Calculated properties

Conduction electrons in zircon-type holmium orthovanadate was studied in r2SCAN with spin–orbit coupling, where its thermoelectric power at 300 K and a carrier density of 1e+18 cm⁻³ equals -516 μV K⁻¹, its thermoelectric power at 300 K and a carrier density of 1e+19 cm⁻³ equals -320 μV K⁻¹, its thermoelectric power at 300 K and a carrier density of 1e+20 cm⁻³ equals -141 μV K⁻¹ and its thermoelectric power at 300 K and a carrier density of 1e+21 cm⁻³ equals -38 μV K⁻¹.
α-W(100) covered by triclinic HfZrO4(001) was studied in r2SCAN+rVV10 (remark: an idealized interface; this method failed its lab check), where its clamped-ion inverse interface capacitance equals -2.2 m²/F and its clamped-ion EOT penalty equals -0.8 Å.
Sc substituting for Cu in CuC2N3 (space group Cmcm) (1 in 6) was studied in HSE06+D3(BJ), where its computed width of the largest electronic gap close to EF equals 2.328 eV.
Within r²SCAN, TiAl3-type Pd3Tl (space group I4/mmm) is found to have a Fermi-level density of states of 0.33 per eV per atom.
Ag5Sn (space group No. 5) (-3% biaxial strain in the (100) plane, other dimensions held) was studied in PBEsol, where its wavenumber of the lowest-lying optical phonon at the Brillouin zone centre (negative if imaginary) equals 75.22 1/cm.
AgMn2InS4 (space group No. 121) was studied in r²SCAN, where its energy separation to the next valence band of the same spin equals 0.10 eV.
Pb4ScSb3O13 (space group No. 160) was studied in r²SCAN, where its compression modulus equals 140 GPa.
ScHf2NiIr2Al3 (space group Amm2) was studied in r²SCAN, where its plasma frequency equals 3.76 eV, its rms band velocity at the Fermi level equals 4.39 ×10⁵ m/s, its ρλ equals 16.4 ×10⁻¹⁶ Ω m², its lowest plasma frequency ωp equals 2.39 eV, its ωp,max equals 5.48 eV and its best-axis ρλ equals 8.21 ×10⁻¹⁶ Ω m².
FeCo5Ni2 (space group I4/mmm) was studied in PBEsol+SOC, where its magnetic moment per atom equals 1.51 Bohr magnetons per atom.
Within r2SCAN with HSE06 band edges, substitutional lanthanum on the strontium site (La_Sr) in Ba2SrTeO6 (space group No. 148) (in the growth that favours it most) is found to have a defect formation enthalpy with the Fermi energy at midgap of -0.42 eV.
manganese tungstate (MnWO4) (space group No. 13) was studied in revPBE+D3 (remark: D3 may have made this false; in its own antiferromagnetic order), where its magnetic moment per atom equals 0.00 Bohr magnetons per atom.
The (100) surface of Ag2PbSeS2 (space group Cmc21) was studied in r2SCAN+rVV10, where its surface energy equals 0.32 J/m^2.
Within r2SCAN+rVV10, InN(10-10) covered by ZnO(11-20) is found to have an ideal work of separation (W_sep) of 1.47 J/m^2, a minimum atom–atom distance between film and substrate of 1.97 Å and an interface dipole (ID) of 0.31 eV.
Y3Ni3Ga8 (space group No. 12) was studied in r²SCAN, where its unscreened Drude plasma energy equals 3.30 eV, its lowest bare plasma energy over all polarisations equals 2.49 eV, its ħω of the lowest plasmon equals 14.66 eV, its localised surface plasmon Q factor (−ε1/ε2) for 633 nm light equals 0.09, its solar absorptance of an opaque sample equals 41 % and its daylight transmittance of a 10 nm film equals 22 %.
Within r²SCAN, Na4AuTl (space group No. 69) is found to have a partial DOS of Au 5d states at EF per eV and Au atom of 0.036, a partial DOS of Tl 6s states at EF per eV and Tl atom of 0.047 and a partial DOS of Tl 6p states at EF per eV and Tl atom of 0.98.
Ni3Ir2Pt2 (space group No. 166) was studied in r²SCAN, where its modulus of rigidity equals 116 GPa and its E-modulus equals 302 GPa.